Computed values

Formula  Space group  Functional  Result
BaSr8  C2/m, No. 12  r2SCAN  E_coh per atom 1.80 eV per atom; theoretical density 2.73 g/cm^3
silver aluminium sulfide  P3m1, No. 156  AFQMC  E_coh per atom 4.007 eV per atom
Ca3AlGe2  Pnma, No. 62  r2SCAN  E_coh per atom 3.55 eV per atom; theoretical density 3.12 g/cm^3
Ba2CuSi  R3m, No. 160  r2SCAN+rVV10  E_coh per atom 3.66 eV per atom; theoretical density 4.21 g/cm^3
Na2NpTi2S6  C2/m, No. 12  r2SCAN  E_coh per atom 4.72 eV per atom; theoretical density 3.98 g/cm^3; formation energy per atom including spin-orbit coupling -1.663 eV per atom
Li3NpCl8  R-3m, No. 166  r2SCAN+rVV10  E_coh per atom 3.61 eV per atom; theoretical density 3.22 g/cm^3
PuI2Br  Immm  r2SCAN+rVV10  E_coh per atom 3.57 eV per atom; theoretical density 5.80 g/cm^3; formation energy per atom including spin-orbit coupling -1.510 eV per atom
NaBeAs  P4/nmm  AFQMC  E_coh per atom 3.015 eV per atom
K4GdNp3O12  Im-3m  r2SCAN  E_coh per atom 5.71 eV per atom; theoretical density 6.43 g/cm^3; formation energy per atom including spin-orbit coupling -3.005 eV per atom
Li2LaNpO2Te2  P4mm, No. 99  r2SCAN  E_coh per atom 5.08 eV per atom; theoretical density 6.66 g/cm^3; formation energy per atom including spin-orbit coupling -2.340 eV per atom
CsK2  P6_3/mmc, No. 194  r2SCAN  E_coh per atom 0.80 eV per atom; theoretical density 1.26 g/cm^3
KCe2AgSe4  Cmcm, No. 63  r2SCAN+rVV10  E_coh per atom 4.68 eV per atom; theoretical density 5.36 g/cm^3
Na3Np2TcN6  C2/m, No. 12  r2SCAN  E_coh per atom 4.74 eV per atom; theoretical density 7.52 g/cm^3; formation energy per atom including spin-orbit coupling -0.866 eV per atom
Al2CTe  I-42d  AFQMC  E_coh per atom 4.559 eV per atom